First-principles data

| Crystal | Space group | Method | Remark | Energy at which direct absorption first reaches 1 per micrometre [eV] | Calculated absorption onset energy minus bandgap [eV] | Energy at which direct absorption first reaches 10 per micrometre [eV] | Direct-transition absorption coefficient α(589 nm) [per μm] | η$_{max}$ of an ideal 0.5 μm thick solar cell (direct transitions only) [%] |
|---|---|---|---|---|---|---|---|---|
| monoclinic C$_8$H$_5$FeNO$_2$S | P2$_1$/m | r2SCAN+rVV10 shifted to the HSE06 gap | - | 4.25 | 0.17 | 4.31 | 0.00 | 0.0 |
| 4H-strontium manganite | - | r2SCAN+U shifted to the HSE06 gap | - | 3.81 | 0.30 | 3.96 | 0.00 | 0.3 |
| trigonal Cs$_3$Bi$_2$Cl$_9$ (cesium nonachlorodibismuthate) | P-3m1 | r2SCAN+rVV10 shifted to the HSE06 gap | - | 3.87 | 0.03 | 4.17 | 0.00 | 0.1 |
| monoclinic gold titanium fluoride (AuTiF$_6$) | C2/m | r2SCAN+U+rVV10 shifted to the HSE06 gap | - | 3.12 | 0.05 | 3.12 | 0.00 | 1.2 |
| orthorhombic CrO$_3$ (chromium trioxide) | Amm2 | r2SCAN+rVV10 shifted to the HSE06 gap | - | 3.47 | 0.65 | 3.65 | 0.00 | 1.1 |
| monoclinic P$_4$O$_7$ (tetraphosphorus heptoxide) | P2$_1$/c | r2SCAN+rVV10 shifted to the HSE06 gap | - | 5.31 | 0.16 | 5.50 | 0.00 | 0.0 |
| orthorhombic ZrP$_2$O$_7$ (zirconium pyrophosphate) | Pnnm | r2SCAN shifted to the HSE06 gap | - | 6.52 | 0.45 | 6.67 | 0.00 | 0.0 |
| triclinic C$_{12}$H$_{10}$Cl$_2$N$_2$ | P-1 | r2SCAN+rVV10 shifted to the HSE06 gap | - | 3.77 | 0.35 | 3.90 | 0.00 | 0.4 |
| Cs2ReBr5Cl | I4mm | r2SCAN+rVV10 shifted to the HSE06 gap | - | 3.07 | 0.27 | 3.13 | 0.00 | 2.5 |
| CsCeF5 | Immm | r2SCAN shifted to the HSE06 gap | - | 5.78 | 0.54 | 5.82 | 0.00 | 0.0 |
| hexagonal BaYGe$_4$N$_7$ | P6$_3$mc | r2SCAN shifted to the HSE06 gap | - | 3.28 | 0.45 | 4.84 | 0.00 | 2.0 |
| C11H8AgN3O3S | P-1 | r2SCAN+rVV10 shifted to the HSE06 gap | - | 4.01 | 0.21 | 4.97 | 0.00 | 0.0 |
| orthorhombic CH$_6$N$_2$O$_3$ | Pbcn | r2SCAN+rVV10 shifted to the HSE06 gap | - | 7.02 | 0.32 | 7.94 | 0.00 | 0.0 |
| monoclinic Gd$_5$O$_4$(SeO$_3$)$_2$Cl$_3$ | C2/m | r2SCAN shifted to the HSE06 gap | - | 5.77 | 0.43 | 6.13 | 0.00 | 0.0 |
| hexagonal Ba$_5$Re$_3$O$_{15}$Br | P6$_3$cm | r2SCAN shifted to the HSE06 gap | - | 4.09 | 0.06 | 4.69 | 0.00 | 0.0 |
| trigonal TbDyO$_2$Se | P3m1 | r2SCAN shifted to the HSE06 gap | 4f levels left out | 4.12 | 1.00 | 4.82 | 0.00 | 0.1 |